First-principles data

V4Mn5Fe (P4/mmm, tetragonal) was studied in DFT-r2SCAN, where its average Bader charge of V equals 0.60 e, its average Bader charge of Mn equals -0.44 e and its average Bader charge of Fe equals -0.21 e.

Within DFT-r2SCAN, Rh2Be7 (Cmcm, orthorhombic) is found to have a number of electrons in occupied 4d states per Rh atom of 8.2 and a mean energy of the filled rhodium 4d states measured from the Fermi level of -3.18 eV.

Within HSE12, Mg2ZnCd3Se3Te3 (Cm, monoclinic) is found to have a computed band-gap energy of 1.77 eV.

Within DFT-r2SCAN, Cs2K2Ge3Ta2SiO15 (P1) is found to have a net magnetization of 0.00 μB per atom.